r2SCAN+SOC gives electrons in TmMoO4Cl (C2/m) a thermopower S with 1e+18 carriers/cm³ at 300 K of -547 uV/K, a thermopower S with 1e+19 carriers/cm³ at 300 K of -350 uV/K, a thermopower S with 1e+20 carriers/cm³ at 300 K of -165 uV/K and a thermopower S with 1e+21 carriers/cm³ at 300 K of -43 uV/K.

r2SCAN+rVV10 predicts that PdSiS3 (C2/m) has a centroid of the Pd-projected phonon DOS of 153 cm⁻¹, a centroid of the Si-projected phonon DOS of 380 cm⁻¹ and a centroid of the S-projected phonon DOS of 282 cm⁻¹.